DFT results

crystal & space group & functional & remark & result \\
\hline
AlSiCN & P3m1 & DFT-r2SCAN & signs depend on the cell's orientation & d22 (SHG) -3.84 pm/V; d31 (SHG) 1.89 pm/V; d33 (SHG) 1.55 pm/V \\
γ-selenious anhydride & - & DFT-r2SCAN & signs depend on the cell's orientation & d33 (SHG) -6.45 pm/V; d31 (SHG) -6.04 pm/V; d32 (SHG) -1.53 pm/V \\
AgCuAl2S4 & I-42m & DFT-r2SCAN & signs depend on the cell's orientation & d14 (SHG) 5.30 pm/V \\
CdZn4Se4S & Imm2 & DFT-r2SCAN & signs depend on the cell's orientation & d31 (SHG) -22.1 pm/V; d32 (SHG) 21.7 pm/V; d33 (SHG) 0.04 pm/V \\
Ca2TiO(PO4)2 & Cc & DFT-r2SCAN & signs depend on the cell's orientation & d33 (SHG) 7.57 pm/V; d11 (SHG) 4.58 pm/V; d13 (SHG) 3.30 pm/V; d31 (SHG) 3.23 pm/V; d32 (SHG) 0.96 pm/V; d12 (SHG) 0.93 pm/V \\
Li4Be3(PO4)3Br & P-43n & DFT-r2SCAN & signs depend on the cell's orientation & d14 (SHG) 0.52 pm/V \\